Simulation summary

r2SCAN meta-GGA run on Zr4Ir2Co (space group R-3m), at 4 GPa finished: length of lattice vector a = 4.553 Å, lattice parameter c = 22.11 Å, mass density = 10.14 g cm⁻³, average nearest-neighbour interatomic distance = 2.766 Å, shortest bond length from Zr to its first coordination sphere = 2.760 Å, longest Zr–neighbour distance in the first coordination sphere = 2.808 Å
r2SCAN meta-GGA run on FeSi-type CoSi, neutral cobalt vacancy, in the cobalt-rich limit finished: E_f (unrelaxed) = 1.44 eV, net magnetic moment change Δμ = 0.0 μ_B